DFT results

PBEsol predicts that InAl3As4 in I-42m, tetragonal has a volume of the conventional unit cell (16 atoms) of 384.2 Å³ and a volume per atom of 24.01 Å³. LDA predicts that InGa6P2Sb5 in R3m has a volume of the conventional unit cell (hexagonal axes) of 1101 Å³ and a number of atoms in the cell of 42.